Formula	Symmetry	Theory	Bader partial charge averaged over Fr sites [e]	Bader partial charge averaged over Co sites [e]	Bader partial charge averaged over Cl sites [e]
Co2Fr3Cl8	R-3m, rhombohedral	r2SCAN+U+rVV10	0.90	1.31	-0.66